DFT results

At the revPBE+D3 level, CoTa2O6 (P42/mnm) (remark: D3 may have made this false) shows a volume of the unit cell of 209.5 Å³ and a number of atoms in the cell of 18.

According to HSE06 hybrid DFT, Mo2GaC MAX phase (P63/mmc) has a conventional cell volume of 104.4 Å³ and a number of atoms in the cell of 8.

According to rev-vdW-DF2, HfPtSe$_{4}$ (P1) has a unit cell volume of 566.6 Å³ and a number of formula units Z of 4.

At the r²SCAN+rVV10 level, Ca$_{3}$AgBi$_{3}$ (C2/m) shows a unit-cell volume (28 atoms) of 828.5 Å³ and a volume per atom of 29.59 Å³.

At the DFT (PBEsol) level, TlAlMo$_{2}$O$_{8}$ (P$\bar{3}$m1) shows a cell volume (Z = 1) of 196.4 Å³.

At the DFT (PBE) level, akimotoite (MgSiO$_{3}$) shows a conventional cell volume (hexagonal axes, Z = 6) of 271.3 Å³.

According to PET-OMat-S (machine-learned potential), Sn$_{3}$C$_{2}$Si (Cm) has a unit cell volume of 241.7 Å³ and a number of atoms in the cell of 12.

According to LDA+U, CdSnMoO$_{6}$ (P312) has a unit cell volume of 111.1 Å³, a number of formula units Z of 1 and a volume per atom of 12.35 Å³.

According to HSE06 hybrid DFT, Pd$_{3}$CoAg$_{2}$ (P4/mmm) has a conventional cell volume of 92.65 Å³ and a number of formula units Z of 1.

At the DFT (PBEsol) level, NaBi$_{2}$ (Fd$\bar{3}$m) shows a unit-cell volume of 803.5 Å³, a number of atoms in the cell of 24 and a volume per atom of 33.48 Å³.

At the DFT-LDA level, PtTa2S3Se3 (P3m1) shows a cell volume V of 174.6 Å³ and a number of formula units Z of 1.

According to r2SCAN meta-GGA, MgPd$_{2}$Au (C2/m) has a unit cell volume of 126.6 Å³ and a number of atoms in the cell of 8.

According to r2SCAN meta-GGA, TlZnPO$_{4}$ (P2$_{1}$) has a cell volume V (28 atoms) of 421.1 Å³.

According to r²SCAN+U+rVV10, Cu$_{2}$CoBr$_{4}$ (I$\bar{4}$2m) has a volume of the conventional unit cell (14 atoms) of 341.3 Å³ and a volume per atom of 24.38 Å³.

According to r2SCAN meta-GGA, Cu$_{2}$CdGeTeSe$_{3}$ (Cm) has a conventional cell volume (Z = 2) of 390.2 Å³ and a volume per atom of 24.39 Å³.

According to r²SCAN+D3(BJ), ZnTe (R$\bar{3}$m) has a unit-cell volume (hexagonal axes) of 331.9 Å³ and a number of formula units Z of 6.

At the r2SCAN meta-GGA level, BaTiO3 (Amm2) shows a unit-cell volume of 130.2 Å³, a number of formula units Z of 2 and a volume per atom of 13.02 Å³.

According to rev-vdW-DF2, InGa$_{4}$AlSb$_{6}$ (P3m1) has a volume of the conventional unit cell (12 atoms) of 366.3 Å³.

According to r2SCAN meta-GGA, Ag2HgGeTeSe3 (P1) has a cell volume (8 atoms) of 220.3 Å³.

According to Stillinger-Weber (force field), Cd$_{3}$S$_{2}$Se (Cmc2$_{1}$) has a cell volume (Z = 4) of 618.0 Å³ and a volume per atom of 25.75 Å³.

According to r²SCAN+rVV10, SnAsTe3 (R3m) has a unit cell volume (hexagonal axes, 15 atoms) of 447.8 Å³.

At the r2SCAN meta-GGA level, tetragonal LiRhSiO4 (No. 91) shows a cell volume of 260.4 Å³, a number of formula units Z of 4 and a volume per atom of 9.300 Å³.

According to r2SCAN meta-GGA, Ti$_{2}$S (P6$_{3}$/mmc) has a volume of the conventional unit cell of 96.33 Å³ and a number of formula units Z of 2.

According to rVV10, InS (Fmm2) has a volume of the conventional unit cell of 441.3 Å³, a number of atoms in the cell of 16 and a volume per atom of 27.58 Å³.

According to DFT (PBE), Cu$_{3}$Sn (Pmmn) has a unit-cell volume (8 atoms) of 116.9 Å³.

According to r2SCAN meta-GGA, NaLiB$_{2}$C$_{2}$ (P6$_{3}$/mmc) has a volume of the conventional unit cell (12 atoms) of 102.1 Å³ and a volume per atom of 8.510 Å³.

At the PET-MAD-S 1.6 (machine-learned potential) level, K2SnZn2Te4 (C2/m) shows a conventional cell volume of 589.5 Å³, a number of formula units Z of 2 and a volume per atom of 32.75 Å³.

According to GFN1-xTB (tight binding), BC8 Si has a cell volume of 322.6 Å³ and a number of atoms in the cell of 16.

At the DFT (PBE) level, HfWSi$_{4}$ (P2/c) shows a unit cell volume (12 atoms) of 178.9 Å³.

At the DFT (PBEsol) level, Ag$_{3}$Tl$_{3}$Te$_{5}$Se (Cm) shows a volume of the conventional unit cell (24 atoms) of 633.4 Å³.

At the r2SCAN meta-GGA level, CdSe$_{2}$O$_{5}$ (C2/c) shows a unit-cell volume of 486.1 Å³, a number of atoms in the cell of 32 and a volume per atom of 15.19 Å³.

At the r2SCAN meta-GGA level, Sn$_{2}$GeSi$_{5}$ (Cmm2) shows a volume of the conventional unit cell of 379.3 Å³ and a number of atoms in the cell of 16.